## KNdO2 in R-3m
an optimally tuned hybrid (PBE-based) results
remark: 4f levels left out
computed optimally tuned hybrid-functional separation between the lowest direct gap and the fundamental gap: 0.07 eV
tuned percentage of short-range HF exchange: 24.5 %
spread of the Wannier function used for tuning: 1.42 Å²

## LaSnF7 in P21/c
an optimally tuned hybrid (PBE-based, with a spin-orbit correction) results
computed optimally tuned hybrid-functional separation between the lowest direct gap and the fundamental gap: 0.00 eV

## CaC2O4 in Pmna
an optimally tuned hybrid (PBE-based) results
computed optimally tuned hybrid-functional separation between the lowest direct gap and the fundamental gap: 0.07 eV
tuned percentage of short-range HF exchange: 37.2 %
spread of the Wannier function used for tuning: 1.47 Å²

## Rb2LaNb2O7Cl in P4/mmm
an optimally tuned hybrid (PBE-based, with a spin-orbit correction) results
computed optimally tuned hybrid-functional separation between the lowest direct gap and the fundamental gap: 0.03 eV